DFT results

palladium sulfide Pd$_{3}$S$_{8}$ (R$\bar{3}$)
functional: DFT-r2SCAN
stiffness matrix element C$_{11}$: 106 GPa
stiffness matrix element C$_{12}$: 68.4 GPa
stiffness matrix element C$_{13}$: 54.0 GPa
stiffness matrix element C$_{33}$: 116 GPa
stiffness matrix element C$_{44}$: 24.5 GPa
stiffness matrix element C$_{14}$: -10.0 GPa

Y$_{5}$Rh$_{2}$In$_{4}$ intermetallic (Pbam)
functional: DFT-r2SCAN
stiffness matrix element C$_{44}$: 42.4 GPa
stiffness matrix element C$_{55}$: 50.6 GPa
stiffness matrix element C$_{66}$: 37.9 GPa

V$_{2}$MoCr$_{8}$ intermetallic (C2/m)
functional: DFT-r2SCAN
stiffness matrix element C$_{44}$: 83.1 GPa
stiffness matrix element C$_{55}$: 77.7 GPa
stiffness matrix element C$_{66}$: 84.9 GPa
stiffness matrix element C$_{15}$: -19.6 GPa
stiffness matrix element C$_{25}$: -0.5 GPa
stiffness matrix element C$_{35}$: 15.5 GPa

AuIn2Ga (R3m)
functional: DFT-r2SCAN
stiffness matrix element C$_{11}$: 76.1 GPa
stiffness matrix element C$_{12}$: 49.7 GPa
stiffness matrix element C$_{13}$: 46.6 GPa
stiffness matrix element C$_{33}$: 71.7 GPa
stiffness matrix element C$_{44}$: 7.0 GPa
stiffness matrix element C$_{14}$: -4.1 GPa

copper rhodium fluoride Cu$_{6}$RhF$_{12}$ (R$\bar{3}$)
functional: DFT-r2SCAN
stiffness matrix element C$_{15}$: -4.1 GPa

bismuth chromium tungsten oxide BiCr$_{2}$WO$_{8}$ (Cmmm)
functional: r2SCAN+U
stiffness matrix element C$_{11}$: 446 GPa
stiffness matrix element C$_{12}$: 22.7 GPa
stiffness matrix element C$_{13}$: 129 GPa
stiffness matrix element C$_{22}$: 393 GPa
stiffness matrix element C$_{23}$: 138 GPa
stiffness matrix element C$_{33}$: 406 GPa

AgAsP2Se6 (R-3)
functional: r2SCAN+rVV10
stiffness matrix element C$_{11}$: 69.4 GPa
stiffness matrix element C$_{12}$: 34.4 GPa
stiffness matrix element C$_{13}$: 9.5 GPa
stiffness matrix element C$_{33}$: 27.2 GPa
stiffness matrix element C$_{44}$: 5.1 GPa
stiffness matrix element C$_{14}$: 0.1 GPa

Zr5N2 (C2/c)
functional: DFT-r2SCAN
stiffness matrix element C$_{44}$: 102 GPa
stiffness matrix element C$_{55}$: 81.2 GPa
stiffness matrix element C$_{66}$: 76.8 GPa
stiffness matrix element C$_{15}$: -1.3 GPa
stiffness matrix element C$_{25}$: 10.8 GPa
stiffness matrix element C$_{35}$: -17.6 GPa

Sr$_{5}$Ge$_{2}$N$_{6}$ (C2/c)
functional: DFT-r2SCAN
stiffness matrix element C$_{11}$: 152 GPa
stiffness matrix element C$_{12}$: 66.4 GPa
stiffness matrix element C$_{13}$: 41.7 GPa
stiffness matrix element C$_{22}$: 92.6 GPa
stiffness matrix element C$_{23}$: 70.1 GPa
stiffness matrix element C$_{33}$: 153 GPa

gallium hafnium selenide GaHfSe (P4/nmm)
functional: DFT-r2SCAN
stiffness matrix element C$_{11}$: 162 GPa
stiffness matrix element C$_{12}$: 132 GPa
stiffness matrix element C$_{13}$: 66.2 GPa
stiffness matrix element C$_{33}$: 185 GPa
stiffness matrix element C$_{44}$: 75.1 GPa
stiffness matrix element C$_{66}$: 103 GPa

β-Y2Si2O7 (C2/m)
functional: DFT-r2SCAN
stiffness matrix element C$_{46}$: 27.8 GPa

GeV$_{2}$O$_{6}$ (P$\bar{1}$)
functional: r2SCAN+U
stiffness matrix element C$_{45}$: 0.4 GPa
stiffness matrix element C$_{46}$: 2.8 GPa
stiffness matrix element C$_{56}$: -3.5 GPa

Sn5GeSe6 (C2/m)
functional: r2SCAN+rVV10
stiffness matrix element C$_{44}$: 51.9 GPa
stiffness matrix element C$_{55}$: 52.3 GPa
stiffness matrix element C$_{66}$: 34.9 GPa
stiffness matrix element C$_{15}$: -23.7 GPa
stiffness matrix element C$_{25}$: 23.0 GPa
stiffness matrix element C$_{35}$: -0.8 GPa

AgInGeTe$_{4}$ (I$\bar{4}$)
functional: r2SCAN+rVV10
stiffness matrix element C$_{16}$: 1.1 GPa

niobium tin boride Nb$_{4}$SnB$_{3}$ (P6$_{3}$/mmc)
functional: DFT-r2SCAN
stiffness matrix element C$_{11}$: 339 GPa
stiffness matrix element C$_{12}$: 98.5 GPa
stiffness matrix element C$_{13}$: 136 GPa
stiffness matrix element C$_{33}$: 325 GPa
stiffness matrix element C$_{44}$: 143 GPa

MoSeS (P$\bar{3}$m1)
functional: r2SCAN+rVV10
stiffness matrix element C$_{11}$: 207 GPa
stiffness matrix element C$_{12}$: 52.1 GPa
stiffness matrix element C$_{13}$: 11.0 GPa
stiffness matrix element C$_{33}$: 49.1 GPa
stiffness matrix element C$_{44}$: 15.1 GPa
stiffness matrix element C$_{14}$: 0.0 GPa

Y$_{2}$NiAuAl$_{4}$ intermetallic (Amm2)
functional: DFT-r2SCAN
stiffness matrix element C$_{11}$: 157 GPa
stiffness matrix element C$_{12}$: 96.6 GPa
stiffness matrix element C$_{13}$: 37.5 GPa
stiffness matrix element C$_{22}$: 187 GPa
stiffness matrix element C$_{23}$: 70.4 GPa
stiffness matrix element C$_{33}$: 149 GPa

BaIrSn intermetallic (C2/m)
functional: DFT-r2SCAN
stiffness matrix element C$_{11}$: 54.5 GPa
stiffness matrix element C$_{12}$: 42.5 GPa
stiffness matrix element C$_{13}$: 16.6 GPa
stiffness matrix element C$_{22}$: 90.4 GPa
stiffness matrix element C$_{23}$: 22.8 GPa
stiffness matrix element C$_{33}$: 68.7 GPa

zirconium cobalt silicide Zr$_{2}$CoSi$_{2}$ (C2/m)
functional: DFT-r2SCAN
stiffness matrix element C$_{46}$: -0.2 GPa

FeU2S5 (No. 15)
functional: DFT-r2SCAN
stiffness matrix element C$_{46}$: 0.4 GPa

thallium niobium vanadium oxide TlNbV$_{2}$O$_{8}$ (Pnma)
functional: DFT-r2SCAN
stiffness matrix element C$_{44}$: 8.1 GPa
stiffness matrix element C$_{55}$: 25.4 GPa
stiffness matrix element C$_{66}$: 9.0 GPa

AgP$_{3}$Se$_{6}$ (C2)
functional: r2SCAN+rVV10
stiffness matrix element C$_{11}$: 82.8 GPa
stiffness matrix element C$_{12}$: 27.1 GPa
stiffness matrix element C$_{13}$: 7.8 GPa
stiffness matrix element C$_{22}$: 42.0 GPa
stiffness matrix element C$_{23}$: 9.2 GPa
stiffness matrix element C$_{33}$: 33.3 GPa

TiTaMo intermetallic (C2/m)
functional: DFT-r2SCAN
stiffness matrix element C$_{46}$: -10.6 GPa

cubic perovskite RbMnCl$_{3}$
functional: r2SCAN+U
stiffness matrix element C$_{11}$: 62.9 GPa
stiffness matrix element C$_{12}$: 21.2 GPa
stiffness matrix element C$_{44}$: 18.1 GPa